Calculated properties

Calculations on tetragonal SiAs4S8 (I-4) (carriers: holes) with a model fitted to full electron-phonon transport (PBEsol, on bands fitted to HSE06's, with spin-orbit coupling) yield a best power factor with holes, as a mean over directions, by a model fitted to full matrix elements of 2.8 μW/(cm K²).